Computed values

1. Sr4(BO3)2(O2) in P-1: r²SCAN hydrostatic bulk modulus 57.0 GPa
2. V2TiBi6O16 in C2, monoclinic: r²SCAN hydrostatic bulk modulus 56.8 GPa
3. HfSeS in P21/m: r2SCAN+rVV10 hydrostatic bulk modulus 27.3 GPa
4. In2HfI6 in R-3: r2SCAN+rVV10 hydrostatic bulk modulus 13.6 GPa